DFT results

## BaGa2O4 in Cmc21
r2SCAN results
constant-volume heat capacity at 50 K: 31.5 J/(mol K)
constant-volume heat capacity at 100 K: 69.3 J/(mol K)
constant-volume heat capacity at 200 K: 112.7 J/(mol K)
constant-volume heat capacity at 298 K: 136.5 J/(mol K)
constant-volume heat capacity at 600 K: 162.4 J/(mol K)
constant-volume heat capacity at 1000 K: 170.1 J/(mol K)

## MgRuY in P-62m
r2SCAN results
energy above the hull (EAH): 55 meV atom⁻¹
cohesive energy E_c: 4.24 eV/atom
electronic DOS g(E_F): 0.59 per eV per atom
Sommerfeld parameter γ from the bare DOS at E_F: 4.17 mJ/(mol K²)
mass density: 5.85 g cm⁻³

## RhTi in Cmcm
r2SCAN results
energy above the hull (EAH): 0.0 meV atom⁻¹
cohesive energy E_c: 5.88 eV/atom
electronic DOS g(E_F): 0.49 per eV per atom
Sommerfeld parameter γ from the bare DOS at E_F: 2.32 mJ/(mol K²)
mass density: 8.30 g cm⁻³
expt.: RhTi (phase not stated): Sommerfeld coefficient 4.92 mJ/(mol K²) (low-temperature specific heat), density 8.31 g/cm³

## Ni2Al2Si in P-3m1, double counting: fixed, bands: pbesol, kelvin: 600
PBEsol+DMFT at 600 K with a fixed double counting results
relative DMFT spectral weight of the magnetic ions at the poorer gap edge (taken as 0 for no gap or a gap set by a wide band): 0.00 %
electronic heat capacity coefficient by DMFT: 3.0 mJ/(mol K²)